Experimentally, GaAs (F-43m) has a C44 of 60 GPa (cubic). We ran revPBE+D3 on gallium arsenide and found that its c33 is 109 GPa, its c44 is 56.2 GPa and its c66 is 56.2 GPa.